First-principles data

formula & symmetry & case & functional & remark & result \\
\hline
Pd$_{15}$MnSb$_4$ & P4/mmm, #123 & - & r2SCAN+SOC & - & spin magnetisation 0.18 T \\
Pt$_7$Mg$_4$Si$_6$ & Im$\bar{3}$m, #229 & - & r²SCAN & - & volume per atom 15.3 Å³ per atom \\
CoBaOS & Cmcm, #63 & - & r²SCAN & - & enthalpy of formation -1.81 eV per atom \\
Ge$_3$S$_2$Se$_4$ & P$\bar{3}$m1, #164 & - & r2SCAN+rVV10 & - & lowest optical phonon frequency at Γ (imaginary shown as negative) 19.63 cm^-1 \\
CdZn2Ga & P4/mmm & - & HISS & - & N(E) within ~0.2 eV of E$_F$ 0.210 states/eV per atom; elastic tensor component C$_{11}$ 56.17 GPa; elastic tensor component C$_{12}$ 60.10 GPa; elastic tensor component C$_{13}$ 38.06 GPa; elastic tensor component C$_{33}$ 199.2 GPa; elastic tensor component C$_{44}$ 41.13 GPa \\
CoFeHf$_4$ & I422, #97 & (101) slab, Hf-terminated, with Co beneath & r²SCAN & - & workfunction 3.91 eV \\
Ti$_3$ZrN & Pm$\bar{3}$m, #221 & - & r²SCAN & - & volume per atom 15.2 Å³ per atom \\
aurous chloride (AuCl) & I4$_1$/amd, #141 & - & r2SCAN+rVV10 & has imaginary modes & largest imaginary phonon frequency -18 cm^-1; phonon cut-off frequency ν$_{max}$ 331 cm^-1 \\
EuSrLiPoO$_6$ & Pc, #7 & - & r²SCAN & - & magnetisation μ$_{0M}$ 0.53 T \\
CuNO3 & R-3c & - & r²SCAN & - & phonon cut-off frequency ν$_{max}$ 1354 cm^-1; highest zone-centre LO frequency 1340 cm^-1; centroid of the phonon DOS 470 cm^-1; equivalent Debye temperature for the first phonon frequency moment 902 K; largest frequency gap in the phonon band structure 312 cm^-1; ZPVE 87.5 meV per atom \\
CsErS2 & R-3m & - & r²SCAN & doubtful: it includes the strain energy of another functional's geometry & enthalpy of formation -2.04 eV per atom \\
amorphous Si74Zr16B10 oxide & - & - & r²SCAN & a learned potential made the glass & static dielectric constant 5.206 \\
Ag$_4$ZnCa & F$\bar{4}$3m, #216 & - & rSCAN & - & enthalpy of formation -0.10 eV per atom \\
Fm-3m Ag(111) on P63/mmc Cr2AlC(0001) & - & - & r2SCAN+rVV10 & - & ideal work of separation (W$_{sep}$) 3.45 J m⁻²; closest atomic contact across the interface 2.82 Å; ΔΦ (Ag relative to Cr$_2$AlC) -0.151 eV \\
SnSb$_2$Te$_4$ & R$\bar{3}$m, #166 & (10$\bar{1}$4) slab, terminated by a half-occupied layer of Sn, with Te beneath & r2SCAN+rVV10 & - & calculated band gap energy at the crystal face 0.34 eV \\
AgYSe$_2$ & P2$_1$2$_1$2$_1$, #19 & silver vacancy & r2SCAN with HSE06 band edges & - & (0/−1) defect level above the top of the valence band 0.03 eV; (0/−1) defect level below the bottom of the conduction band 2.03 eV \\
GaRu$_4$Sc$_5$ & P4/mmm, #123 & 99Ru Mössbauer spectrum & r²SCAN & - & average Mössbauer isomer shift (IS) referenced to ruthenium metal -0.11 mm/s \\
NaClF2 & R-3m & - & r²SCAN & - & m$_e$* in the ab plane 1.9 m_e; electron effective mass along c 0.54 m_e \\
SnGeO4 & Cm & - & PBEsol & doubtful: two programs disagree under PBEsol & m$_h$* (harmonic average over directions) 6.614 m_e \\
film of RbSmSe$_2$(10$\bar{1}$4) on Mg$_2$Si(110) & - & - & r2SCAN+rVV10 & - & ideal work of separation (W$_{sep}$) 0.80 J m⁻²; closest atomic contact across the interface 2.72 Å; interface dipole potential step ΔV -1.49 eV \\
melt-quenched amorphous 25.8In$_2$O$_3$·50.3ZnO·23.9HfO$_2$ & - & - & r2SCAN+rVV10 & a learned potential made the glass & specific heat capacity in the harmonic approximation at 100 K 0.171 J g⁻¹ K⁻¹; specific heat capacity in the harmonic approximation at 150 K 0.245 J g⁻¹ K⁻¹; specific heat capacity in the harmonic approximation at 200 K 0.300 J g⁻¹ K⁻¹; specific heat capacity in the harmonic approximation at 250 K 0.339 J g⁻¹ K⁻¹; specific heat capacity in the harmonic approximation at 300 K 0.367 J g⁻¹ K⁻¹; specific heat capacity in the harmonic approximation at 400 K 0.402 J g⁻¹ K⁻¹ \\
Pd3RuO8 & R-3m & (10-11) surface & r²SCAN & - & surface energy σ 0.92 J m⁻² \\
SnBa$_2$SbTe$_5$ & Cmc2$_1$, #36 & - & r2SCAN+rVV10 & - & 5p orbital population per Ba atom (occupied states) 6.0; DOS-weighted average of E − E$_F$ over occupied Ba 5p states -14.14 eV; 5s orbital population per Sn atom (occupied states) 1.6; DOS-weighted average of E − E$_F$ over occupied Sn 5s states -7.80 eV; 5p orbital population per Sn atom (occupied states) 2.2; 5s orbital population per Sb atom (occupied states) 1.9 \\
monolayer GaS on PtTe & - & - & r2SCAN+rVV10 & - & unrelaxed work of separation W$_{sep}$ 0.259 J m⁻²; monolayer–substrate separation 3.505 Å; contact work function 4.779 eV; vacuum level change (sheet-covered minus bare surface) -0.072 eV \\